DFT results

With r²SCAN, we obtain for barium vanadium oxide (Ba₂V₂O₇) (No. 2) a volume of 16.1 A^3/atom.
Calculations on rubidium tungsten hydride (Rb₃WH₇) (No. 42) with r²SCAN shifted to the HSE06 gap yield a refractive index na at 589 nm of 1.80, a n (E ∥ b, λ = 589 nm) of 1.81 and a refractive index along the c axis at 589 nm of 1.81.
Calculations on sodium aluminum fluoride (NaAlF₄) (No. 63) with r²SCAN yield a formation enthalpy of -3.61 eV per atom.
With r²SCAN, we obtain for lanthanum chromium sulfide (LaCrS₃) (No. 62) a maximum integrated spin magnetization within an atomic sphere of 2.73 Bohr magnetons.
Calculations on the (110) surface plane of strontium copper iridium oxide (Sr₃CuIrO₆) (No. 15) (terminated by SrO over O and, on the other side, terminated by Cu over O) with r²SCAN yield a mean surface excess energy per unit area of 1.13 J m⁻² and an average of the principal surface stresses (mean of both faces, tension positive) of 0.8 N/m.
Calculations on YTiNbO6 (P-31c) with r²SCAN yield an average Bader volume per Y atom of 12.8 Å^3, an average Bader volume per Ti atom of 6.8 Å^3, an average Bader volume per Nb atom of 8.8 Å^3 and an average Bader volume per O atom of 13.9 Å^3.
With r²SCAN, we obtain for Zr3Cu (P4/mmm) (at 300 K) (remark: metallic, and in good metals electrons carry most of the heat; the lattice part leaves out scattering by electrons, so may be too high) a Wiedemann–Franz estimate of κe at T = 300 K of 16 W/(m·K), a lattice thermal conductivity of 3.3 W/(m·K), an isotopically pure lattice thermal conductivity of 3.4 W/(m·K), a lattice thermal conductivity at a grain size of 100 nm of 2.8 W/(m·K), a phonon thermal diffusivity of 1.7 mm²/s, a CV/V of 1.97 MJ/(m³ K) and a specific-heat-weighted anharmonic phonon linewidth in percent of frequency of 4.2.
In the lab, MnMoO4 (C2/m) shows a refractive index of 2.11 (mean index, strongly birefringent). Calculations on alpha-MnMoO4 (C2/m) with HSE06 yield a high-frequency dielectric constant ε∞ of 3.65, an index of refraction (n) of 1.91, a refractive index anisotropy (Δn) of 0.087, a below-gap reflectance of 0.098 and an optical polarizability of 9.66 Å³ per formula unit.